Simulation summary

Sn6PAs3 (R-3m) by r2SCAN+D3(BJ) → unit cell volume (hexagonal axes) 886.9 Å³, number of formula units Z 3
CrSF (Imma) by DFT (PBE) → cell volume V (24 atoms) 400.1 Å³